When rock-salt hafnium(III) nitride (Fm-3m, No. 225) is calculated with DFT-PBE, the volume of the unit cell is 93.23 Å³ and the number of atoms in the cell is 8. We ran DFT-r2SCAN on NiPtIr12 (P-1) and found that its volume of the unit cell (14 atoms) is 196.8 Å³. We ran DFT-r2SCAN on Ti5NiIr4 (P4/mmm) and found that its volume of the unit cell (10 atoms) is 145.6 Å³. When tetragonal GeBiSbSe4 (I-4m2, No. 119) is calculated with DFT-PBEsol, the volume of the unit cell is 363.7 Å³, the number of atoms in the cell is 14 and the volume per atom is 25.98 Å³. When VMoCSi (P3m1) is calculated with MACE-MPA-0 (machine-learned potential), the volume of the unit cell (4 atoms) is 47.85 Å³ and the volume per atom is 11.96 Å³. We ran r2SCAN+D4 on trigonal Ga8Sb3Se8 (P-3, No. 147) and found that its volume of the unit cell is 1047 Å³ and its number of atoms in the cell is 38. We ran DFT-r2SCAN on tetragonal Rb2NaEuF6 (I4/m, No. 87) and found that its volume of the unit cell (20 atoms) is 353.6 Å³ and its volume per atom is 17.68 Å³. We ran r2SCAN+rVV10 on Pd3Te4 (C2/m) and found that its volume of the unit cell is 325.1 Å³ and its number of formula units Z is 2. We ran DFT (LDA) on half-Heusler MgAuSn and found that its volume of the unit cell (Z = 4) is 256.9 Å³. We ran DFT-r2SCAN on tetragonal Ni2PdBe2 (I4/mmm, No. 139) and found that its volume of the unit cell is 100.2 Å³, its number of atoms in the cell is 10 and its volume per atom is 10.02 Å³. We ran DFT-HSE06 on trigonal Ru4PtNi (P3m1, No. 156) and found that its volume of the unit cell is 79.14 Å³ and its number of atoms in the cell is 6. When monoclinic CaYAlSiO6 (Pc, No. 7) is calculated with DFT-r2SCAN, the volume of the unit cell is 194.2 Å³ and the number of formula units Z is 2. When monoclinic PtCu2Al (P2/m, No. 10) is calculated with DFT-r2SCAN, the volume of the unit cell (Z = 1) is 52.62 Å³. We ran DFT-r2SCAN on tetragonal TiV2 (I4/mmm, No. 139) and found that its volume of the unit cell (6 atoms) is 92.40 Å³. When trigonal ordered Sr0.25Ca0.75Ni (P3m1, No. 156) is calculated with DFT-r2SCAN, the volume of the unit cell is 205.3 Å³ and the number of atoms in the cell is 8. When tetragonal HfGe2O6 (P4_2/mnm, No. 136) is calculated with DFT-HSE06, the volume of the unit cell is 186.5 Å³ and the number of atoms in the cell is 18. We ran DFT-PBE on orthorhombic cesium strontium bromide (Pnma, No. 62) and found that its volume of the unit cell is 847.8 Å³, its number of formula units Z is 4 and its volume per atom is 42.39 Å³. We ran r2SCAN+D3(BJ) on double perovskite cesium sodium indium chloride and found that its volume of the unit cell (40 atoms) is 1155 Å³. We ran r2SCAN+rVV10 on tetragonal Au2Tl2Br (I4/mmm, No. 139) and found that its volume of the unit cell is 265.2 Å³ and its number of formula units Z is 2. We ran PET-OMat-S (machine-learned potential) on trigonal Ta2NbCN2 (P3m1, No. 156) and found that its volume of the unit cell is 67.16 Å³ and its number of formula units Z is 1. When orthorhombic IrBe3 (Pmmn, No. 59) is calculated with DFT-PBEsol, the volume of the unit cell (Z = 2) is 75.28 Å³ and the volume per atom is 9.410 Å³. We ran DFT-PBEsol on orthorhombic Cd2GePbAs4 (Fmm2, No. 42) and found that its volume of the unit cell is 867.7 Å³ and its number of formula units Z is 4. We ran PBE+D3(BJ) on cubic red copper oxide (Pn-3m, No. 224) and found that its volume of the unit cell (Z = 2) is 78.77 Å³ and its volume per atom is 13.13 Å³. When orthorhombic BaCaSi (Pnma, No. 62) is calculated with MACE-MPA-0 (machine-learned potential), the volume of the unit cell (12 atoms) is 394.5 Å³.